Sr$_{2}$Mg$_{3}$Cu$_{2}$ intermetallic [C2/m, monoclinic]
functional: DFT-r2SCAN
colour CIELAB (L*): 87
colour CIELAB (a*): -1
colour CIELAB (b*): 4
colour CIELAB (C*): 4

PdRh$_{3}$Se$_{8}$ (palladium rhodium selenide) [C2/m, monoclinic]
functional: r²SCAN+rVV10
colour CIELAB (L*): 77
colour CIELAB (a*): 0.00
colour CIELAB (b*): 0.00
colour CIELAB (C*): 0.00

V3C2 [Cmcm]
functional: DFT-r2SCAN
colour CIELAB (L*): 80
colour CIELAB (a*): -1
colour CIELAB (b*): 4
colour CIELAB (C*): 4

Ti$_{2}$Zn$_{2}$GaAl intermetallic [P$\bar{6}$m2, hexagonal]
functional: DFT-r2SCAN
colour CIELAB (L*): 71
colour CIELAB (a*): 4
colour CIELAB (b*): 2
colour CIELAB (C*): 5

InTe$_{3}$ (indium telluride) [Cmcm, orthorhombic]
functional: r²SCAN+rVV10
colour CIELAB (L*): 83
colour CIELAB (a*): 2
colour CIELAB (b*): 5
colour CIELAB (C*): 6

NbRh$_{3}$Al$_{2}$ intermetallic [P4/mmm, tetragonal]
functional: DFT-r2SCAN
colour CIELAB (L*): 79
colour CIELAB (a*): -4
colour CIELAB (b*): 5
colour CIELAB (C*): 7

TaSe (tantalum selenide) [R$\bar{3}$m, rhombohedral]
functional: r²SCAN+rVV10
colour CIELAB (L*): 73
colour CIELAB (a*): -3
colour CIELAB (b*): -1
colour CIELAB (C*): 3

Pt$_{3}$Cu$_{3}$Zn$_{2}$ intermetallic [Pmmm, orthorhombic]
functional: DFT-r2SCAN
colour CIELAB (L*): 81
colour CIELAB (a*): 1
colour CIELAB (b*): 1
colour CIELAB (C*): 2